Calculations on N on O's site in BaSiO3 in P212121 with r2SCAN, against HSE06's band edges yield a donor level below the CBM of 5.60 eV, a depth of the deepest N level of 2.35 eV and a defect acceptor level above the valence band edge of 2.35 eV.

With r2SCAN, against HSE06's band edges, we obtain for interstitial Cl in clinoenstatite (MgSiO3) in P21/c a donor level below the CBM of 4.20 eV, a defect acceptor level above the valence band edge of 2.53 eV and an ionization energy of the deepest defect level, measured from the nearer band edge of 2.53 eV.